First-principles data

compound & space group & case & functional & remark & result \\
\hline
Sr2PbO4 & Pbam & at 600 K & r²SCAN & - & median mean free path of heat-carrying phonons 24 nm; median group speed of heat-conducting phonon modes 2.5 km/s; κ-weighted median phonon relaxation time 8.7 ps \\
L11 PdAg & - & - & r²SCAN & metallic, and in good metals electrons carry most of the heat & κ$_{e}$ (Wiedemann–Franz, 300 K) 260 W/mK; K/μ 2.98; longitudinal speed of sound 4.30 km/s; transverse speed of sound 2.07 km/s; mean acoustic wave velocity 2.33 km/s; Debye characteristic temperature 275 K; κ$_{min}$ 0.74 W/mK \\
CaC2O2N2 & R3c & - & r²SCAN & - & vibrational Helmholtz free energy at 50 K 123 meV/atom; vibrational Helmholtz free energy at 100 K 122 meV/atom; vibrational Helmholtz free energy at 200 K 114 meV/atom; vibrational Helmholtz free energy at 298 K 102 meV/atom; vibrational Helmholtz free energy at 600 K 38 meV/atom; vibrational Helmholtz free energy at 1000 K -94 meV/atom \\
Pb$_{2}$GeTe$_{2}$F$_{2}$ & P$\bar{4}$m2, No. 115 & constrained to the Ba$_{2}$GeTe$_{2}$F$_{2}$ lattice & HSE & - & calculated energy band gap 0.71 eV \\